Task: estimate the DFT-r2SCAN result for a neutral yttrium vacancy (V<sub>Y</sub>) in YCo<sub>9</sub>Si<sub>4</sub> (space group I4/mcm, #140) (yttrium-rich environment).
Answer: E<sub>f</sub> 5.40 eV

Task: estimate the DFT-HSE06 result for Sr<sub>2</sub>MnO<sub>2</sub>Cl<sub>2</sub> (space group I4/mmm, #139) (under uniaxial strain of +1.6% in the [001] direction, other dimensions fixed).
Answer: net magnetization 0.71 μ_B/atom

Task: estimate the rVV10 result for TiNb<sub>2</sub>WSe<sub>8</sub> (space group Pmm2, #25).
Answer: mean atomic volume 22.6 A^3/atom

Q: What does r2SCAN+U give for Li4MnSi2O7 (space group Cc)?
A: The magnetic polarization J is 0.41 T.